First-principles data

Cu9Rb2S6 [C2, monoclinic]
functional: r²SCAN
magnetic moment: 0.00 Bohr magnetons per atom

BeZnS2 [R3m, rhombohedral]
functional: r²SCAN
magnetic moment: 0.00 Bohr magnetons per atom

Pb2ZnTeO6 [Fm-3m]
functional: r²SCAN
magnetic moment: 0.00 Bohr magnetons per atom

TaTe4 [P4/mcc]
functional: optB86b-vdW
magnetic moment: 0.00 Bohr magnetons per atom